Computed values

Calculations on CCu₃LaO₅ (space group No. 31) with r2SCAN+rVV10 yield a volume of the conventional unit cell (20 atoms) of 314.2 Å³ and a volume per atom of 15.71 Å³.
Calculations on Ca₉Lu₂O₁₂ (space group No. 12) with HSE06 yield a unit-cell volume of 1310 Å³ and a number of formula units Z of 4.
With r2SCAN, we obtain for Ni₂Tc (space group No. 71) a cell volume V (6 atoms) of 69.72 Å³.
Calculations on Co₂LiO₃ (space group No. 71) with r2SCAN yield a unit cell volume of 105.2 Å³, a number of formula units Z of 2 and a volume per atom of 8.770 Å³.
Calculations on NbO₅Ta (space group No. 11) with r2SCAN yield a cell volume V of 194.6 Å³ and a number of atoms in the cell of 14.
Calculations on Ag₂BiK (space group No. 65) with r2SCAN yield a unit cell volume (Z = 2) of 273.4 Å³.
Calculations on RbSb (space group No. 19) with HSE06 yield a unit-cell volume of 701.3 Å³, a number of formula units Z of 8 and a volume per atom of 43.83 Å³.
Calculations on BCsO₄Ti (space group No. 216) with HSE06 yield a volume of the unit cell (Z = 4) of 436.2 Å³ and a volume per atom of 15.58 Å³.
With SevenNet-l3i5 (machine-learned potential), we obtain for BrF₆Rb (space group No. 148) a unit-cell volume (hexagonal axes, Z = 3) of 403.5 Å³.
With r2SCAN, we obtain for vacancy-ordered double perovskite Br₆Cs₂Sn a cell volume V of 1323 Å³ and a number of atoms in the cell of 36.
Calculations on AgGa₃Sm (space group No. 119) with r2SCAN yield a conventional cell volume (Z = 2) of 201.2 Å³.
Calculations on Li2AgPSe4 (space group I-42m) with SevenNet-0 (machine-learned potential) yield a conventional cell volume (Z = 2) of 388.8 Å³.
With r2SCAN+rVV10, we obtain for K4S3Cl2 (space group Pmn21) a unit cell volume (18 atoms) of 507.2 Å³.
Calculations on Nb₃W (space group No. 225) with HSE06 yield a unit-cell volume (16 atoms) of 274.6 Å³.
Calculations on Ga₂S₄Zn (space group No. 121) with HSE06 yield a cell volume V of 295.3 Å³, a number of atoms in the cell of 14 and a volume per atom of 21.09 Å³.
With r2SCAN+rVV10, we obtain for Al₂N₄Sn₃ (space group No. 6) a volume of the conventional unit cell of 136.5 Å³ and a number of formula units Z of 1.
With MACE-MPA-0 (machine-learned potential), we obtain for HgPt₂Te₃ (space group No. 164) a volume of the unit cell (Z = 2) of 314.6 Å³.
Calculations on Fe₄InSb₁₂ (space group No. 204) with r2SCAN yield a unit-cell volume of 790.5 Å³, a number of formula units Z of 2 and a volume per atom of 23.25 Å³.
Calculations on Fe2TaGa (space group Fm-3m) with r2SCAN yield a unit cell volume (Z = 4) of 213.0 Å³.
With EAM (force field), we obtain for Fe2Co3Pd3 (space group P4mm) a unit cell volume of 101.9 Å³, a number of atoms in the cell of 8 and a volume per atom of 12.74 Å³.
With r2SCAN, we obtain for CaCuSi (space group No. 194) a unit cell volume of 120.5 Å³ and a number of formula units Z of 2.
Calculations on rock salt CV with r2SCAN yield a unit-cell volume of 71.60 Å³ and a number of formula units Z of 4.
With r2SCAN+rVV10, we obtain for CaB2C6 (space group P6/mmm) a volume of the conventional unit cell of 102.5 Å³ and a number of atoms in the cell of 9.
Calculations on pyrolusite (MnO₂) with PBE (remark: not the ground state) yield a volume of the unit cell (6 atoms) of 57.20 Å³ and a volume per atom of 9.534 Å³.
Calculations on AcHg2O (space group P4/nmm) with r2SCAN yield a unit cell volume (Z = 2) of 191.4 Å³.
Calculations on Hf5Ta3V4 (space group I4mm) with MS0 yield a unit cell volume of 425.2 Å³, a number of atoms in the cell of 24 and a volume per atom of 17.72 Å³.
Calculations on H₃TaTi (space group No. 160) with r2SCAN yield a cell volume (hexagonal axes, 15 atoms) of 127.6 Å³.
Calculations on face-centered cubic Rh with PBEsol yield a conventional cell volume of 54.15 Å³, a number of atoms in the cell of 4 and a volume per atom of 13.54 Å³.
Calculations on Al₂InRbTe₄ (space group No. 97) with r2SCAN+rVV10 yield a conventional cell volume (16 atoms) of 508.5 Å³.
Calculations on ICl (space group Cmcm) with PET-OMat-S+D3(BJ) (machine-learned potential) (remark: doubtful: it relaxed to a cell whose proportions differ from the given one's by over 8%) yield a volume of the unit cell of 271.0 Å³, a number of formula units Z of 4 and a volume per atom of 33.87 Å³.
With PBEsol, we obtain for Ba₂HfO₆Ta (space group No. 123) a cell volume (Z = 1) of 138.7 Å³.
With r2SCAN, we obtain for LaYPd2Ga2 (space group P-3m1) a cell volume V (Z = 1) of 128.0 Å³.